Computed values

| compound | space group | system | functional | remark | result |
|---|---|---|---|---|---|
| cadmium telluride (CdTe) | - | cadmium divacancy (Va_Cd–Va_Cd) | HSE06 | v_Cd–v_Cd(0) can rearrange into a lower defect; the host may rearrange around v_Cd–v_Cd(0); v_Cd–v_Cd can rearrange into a lower defect | metastable (-/0) thermodynamic transition level above the valence band edge 1.11 eV; metastable (-/0) thermodynamic transition level below the conduction band edge 0.40 eV |
| o-hafnium oxide | Pca21, No. 29 | defect pair of Mg substituting for Hf and F substituting for O (Mg_Hf–F_O) | HSE06 | - | metastable (-/0) thermodynamic transition level above the valence band edge 0.81 eV; metastable (-/0) thermodynamic transition level below the conduction band edge 5.28 eV; metastable (2-/-) thermodynamic transition level above the valence band edge 5.92 eV; metastable (2-/-) thermodynamic transition level below the conduction band edge 0.17 eV; metastable (3-/2-) thermodynamic transition level above the valence band edge 5.63 eV; metastable (3-/2-) thermodynamic transition level below the conduction band edge 0.46 eV |
| monoclinic zirconia | P21/c, No. 14 | defect pair of a vacant O site and C substituting for O (Va_O–C_O) | HSE06 | C_O–v_O(+6) may not be converged | metastable (5+/6+) thermodynamic transition level above the valence band edge 2.77 eV; metastable (5+/6+) thermodynamic transition level below the conduction band edge 2.43 eV |
| α-quartz germanium dioxide | P3121, No. 152 | defect pair of a vacant Ge site and Hf substituting for Ge (Va_Ge–Hf_Ge) | r2SCAN | Hf_Ge–v_Ge(-4) may not be converged | metastable (4-/3-) thermodynamic transition level above the valence band edge 3.40 eV |
| cubic scandium oxide | - | N substituting for O (N_O) | r2SCAN | - | metastable (3+/4+) thermodynamic transition level above the valence band edge 0.55 eV; metastable (2+/3+) thermodynamic transition level above the valence band edge 0.44 eV; metastable (+/2+) thermodynamic transition level above the valence band edge 1.09 eV; metastable (0/+) thermodynamic transition level above the valence band edge 0.96 eV |
| α-quartz SiO2 | P3221 | interstitial K | r2SCAN | - | metastable (0/+) thermodynamic transition level above the valence band edge 6.52 eV |
| 4H-silicon carbide | - | defect pair of interstitial O and interstitial O (O_i–O_i) | r2SCAN | - | metastable (0/+) thermodynamic transition level above the valence band edge 0.06 eV; metastable (2-/-) thermodynamic transition level above the valence band edge 0.78 eV |
| beta-gallium oxide | - | defect pair of Zr substituting for Ga and C substituting for O (Zr_Ga–C_O) | HSE06 | - | metastable (-/0) thermodynamic transition level above the valence band edge 3.04 eV; metastable (-/0) thermodynamic transition level below the conduction band edge 1.14 eV |
| indium phosphide (InP) | - | defect pair of O substituting for P and O substituting for P (O_P–O_P) | HSE06 | - | metastable (+/2+) thermodynamic transition level above the valence band edge 0.77 eV; metastable (+/2+) thermodynamic transition level below the conduction band edge 0.58 eV; metastable (0/+) thermodynamic transition level above the valence band edge 0.61 eV; metastable (0/+) thermodynamic transition level below the conduction band edge 0.74 eV |
| IGZO (InGaZnO4) | P2/m, No. 10 | defect pair of a vacant Zn site and Al substituting for Zn (Va_Zn–Al_Zn), chemically ordered alloy | HSE06 | - | metastable (0/+) thermodynamic transition level above the valence band edge 0.99 eV; metastable (0/+) thermodynamic transition level below the conduction band edge 2.00 eV; metastable (-/0) thermodynamic transition level above the valence band edge 0.81 eV; metastable (-/0) thermodynamic transition level below the conduction band edge 2.17 eV |
| zinc-blende Si0.5Ge0.5 | - | defect pair of interstitial O and P substituting for Ge (O_i–P_Ge), chemically ordered alloy | r2SCAN | - | metastable (0/+) thermodynamic transition level above the valence band edge 0.82 eV; metastable (-/0) thermodynamic transition level above the valence band edge 0.57 eV |
| hafnium silicate (HfSiO4) | I41/amd, No. 141 | defect pair of interstitial H and P substituting for Si (H_i–P_Si) | HSE06 | - | metastable (+/2+) thermodynamic transition level above the valence band edge 5.88 eV; metastable (+/2+) thermodynamic transition level below the conduction band edge 1.36 eV; metastable (0/+) thermodynamic transition level above the valence band edge 2.59 eV; metastable (0/+) thermodynamic transition level below the conduction band edge 4.65 eV; metastable (-/0) thermodynamic transition level above the valence band edge 6.59 eV; metastable (-/0) thermodynamic transition level below the conduction band edge 0.65 eV |
| ordered Hf0.5Zr0.5O2 | Pc, No. 7 | defect pair of Sc substituting for Hf and Ga substituting for Hf (Sc_Hf–Ga_Hf), chemically ordered alloy | HSE06 | - | metastable (2-/-) thermodynamic transition level above the valence band edge 1.15 eV; metastable (2-/-) thermodynamic transition level below the conduction band edge 4.44 eV; metastable (3-/2-) thermodynamic transition level above the valence band edge 5.54 eV; metastable (3-/2-) thermodynamic transition level below the conduction band edge 0.04 eV |
| bixbyite indium oxide | Ia-3, No. 206 | defect pair of Ti substituting for In and N substituting for O (Ti_In–N_O) | HSE06 | - | metastable (3+/4+) thermodynamic transition level above the valence band edge 0.11 eV; metastable (3+/4+) thermodynamic transition level below the conduction band edge 2.49 eV; metastable (+/2+) thermodynamic transition level above the valence band edge 1.99 eV; metastable (+/2+) thermodynamic transition level below the conduction band edge 0.61 eV; metastable (0/+) thermodynamic transition level above the valence band edge 1.57 eV; metastable (0/+) thermodynamic transition level below the conduction band edge 1.03 eV |